- RbZn$_{2}$HP$_{2}$O$_{8}$ in P$\bar{1}$, nitrogen substituting for oxygen (NO), 2i, frac. coords. 0.43 0.7 0.55, growth conditions minimizing the defect's E$_{form}$: r2SCAN with HSE06 band edges ΔE$_{f}$(q = +1) with the Fermi energy at the VBM 3.29 eV, ΔE$_{f}$(q = 0) with the Fermi energy at the VBM 3.55 eV, ΔE$_{f}$(q = -1) with the Fermi energy at the VBM 6.58 eV
- HfNbMo in Imma: r2SCAN meta-GGA Fermi-level DOS projected onto Hf 5d orbitals (per eV per Hf atom) 1.15, Fermi-level DOS projected onto Nb 4d orbitals (per eV per Nb atom) 0.73, Fermi-level DOS projected onto Mo 4d orbitals (per eV per Mo atom) 0.51
- Sr-åkermanite (strontium magnesium disilicate) in P$\bar{4}$2$_{1}$m, (001)-oriented surface, terminated by 2 Sr over 2 O, from the bulk band edges: HSE06 hybrid DFT CBM depth below vacuum -2.10 eV
- MoCa$_{8}$Sr$_{23}$O$_{32}$ in P4/mmm: r2SCAN meta-GGA shear elastic modulus 62 GPa, Young's modulus (Y) 155 GPa
- TiTaAl in P63/mmc: WC near-Fermi-level density of states (DOS, window half-width ≈ 0.2 eV) 0.412 states/eV per atom, shear modulus (VRH average) 88.20 GPa, isotropic Young's modulus in the Voigt–Reuss–Hill (VRH) scheme 222.6 GPa, elastic stiffness c11 284.7 GPa, elastic stiffness c12 107.9 GPa, elastic stiffness c13 69.42 GPa
- Cu$_{3}$Sn(001) (Pmmn)/TeO$_{3}$(11$\bar{2}$0) (R$\bar{3}$c): r2SCAN+rVV10 with HSE06 band edges (remark: this method failed a lab check: a barrier's change between two metals on one substrate) Schottky barrier height for electrons -0.194 eV, Schottky barrier height for holes 3.34 eV
- K3AuC4N4 in R3c: HSE06 hybrid DFT calculated direct gap E$_{g}$,dir 5.745 eV
- Mn$_{5}$Ba$_{6}$O$_{15}$ in R32: r2SCAN+U energy above the convex hull 1 meV per atom, crystal density 5.90 g cm⁻³
- orthorhombic ruthenium diboride: MACE-MPA-0 (machine-learned potential) lowest zone-centre optic mode frequency (negative when imaginary) 148.4 cm^-1
- CaNa$_{4}$Si$_{2}$Se$_{6}$ in C2: r2SCAN meta-GGA mean Bader charge on sodium atoms 0.86 e, mean Bader charge on calcium atoms 1.51 e, mean Bader charge on silicon atoms 1.67 e, mean Bader charge on selenium atoms -1.38 e
- SnHfCuS$_{3}$ in Pmma: r2SCAN+rVV10 Fermi-level DOS projected onto Cu 3d orbitals (per eV per Cu atom) 0.032, Fermi-level DOS projected onto Hf 5d orbitals (per eV per Hf atom) 0.58, Fermi-level DOS projected onto Sn 5s orbitals (per eV per Sn atom) 0.028, Fermi-level DOS projected onto Sn 5p orbitals (per eV per Sn atom) 0.43, Fermi-level DOS projected onto S 3p orbitals (per eV per S atom) 0.040
- Cd5MgSSe5 in P3m1: HLE17 effective mass of electrons 0.17 m0
- MnCu2Al3 in P4/mmm: r2SCAN meta-GGA V$_{zz}$(Mn) 4.59 ×10²¹ V/m², manganese electric field gradient (EFG) asymmetry parameter 0.00, magnitude of e²qQ/h at the Mn site 36.6 MHz, maximum manganese nuclear quadrupole resonance (NQR) frequency 11.0 MHz, V$_{zz}$(Cu) 0.92 ×10²¹ V/m², copper electric field gradient (EFG) asymmetry parameter 0.00
- In$_{2}$CaSb in P4/mmm, in the CaIn$_{2}$Bi lattice: r2SCAN meta-GGA bulk modulus 32 GPa
- PuIn$_{2}$CsBr$_{6}$ in P1: r2SCAN+rVV10 energy above the convex hull 64 meV per atom, atomisation energy per atom 3.31 eV/atom, crystal density 4.88 g cm⁻³, E$_{form}$ (SOC) -1.425 eV/atom
- CuCeNTe in P4/nmm: HSE06 hybrid DFT calculated minimum direct band gap 0.82 eV, calculated band gap including spin-orbit coupling 0.53 eV, calculated E$_{g}$^dir (with SOC) 0.53 eV
- film of Ti$_{2}$AlC on ZnTe(001): r2SCAN with HSE06 band edges (remark: this method failed a lab check: a barrier's change between two contacts on one III–V crystal; this method failed a lab check: a barrier's change between two nitrides or other such compounds on Si or Ge) Schottky barrier height for electrons 0.88 eV, Schottky barrier height for holes 1.08 eV
- ScIr2Al in Fm-3m: r2SCAN meta-GGA elastic constant C$_{11}$ 368 GPa, elastic constant C$_{12}$ 136 GPa, elastic constant C$_{44}$ 122 GPa
- Au$_{4}$AgMg$_{5}$ in P4/mmm: r2SCAN meta-GGA calculated band gap including spin-orbit coupling 0.00 eV
- ScTl$_{2}$RbBr$_{6}$ in R$\bar{3}$: r2SCAN+rVV10 energy above the convex hull 45 meV per atom, atomisation energy per atom 3.41 eV/atom, crystal density 4.73 g cm⁻³, E$_{form}$ (SOC) -1.511 eV/atom
- zinc tellurite in Pnma: r2SCAN shifted to the HSE06 gap threshold energy for direct absorption of 1 per micrometer 4.84 eV, calculated excess of the optical onset over the energy gap 0.21 eV, threshold energy for direct absorption of 10 per micrometer 5.10 eV, direct-transition absorption coefficient α(589 nm) 0.00 per μm, ideal PCE at 0.5 μm absorber thickness (direct transitions only) 0.0 %
- MgHg$_{4}$Se$_{4}$Te in Imm2: DFT (PBEsol) lowest zone-centre optic mode frequency (negative when imaginary) 17.20 cm^-1
- hexagonal GST124 in R$\bar{3}$m, vacancy-mediated tellurium self-diffusion, ion charge: -2, path: the easiest: r2SCAN+rVV10 on a learned potential's paths barrier height for migration 1.14 eV
- Zn$_{4}$CdS$_{4}$Te in R3m: Stillinger-Weber (force field) lowest zone-centre optic mode frequency (negative when imaginary) 45.07 cm^-1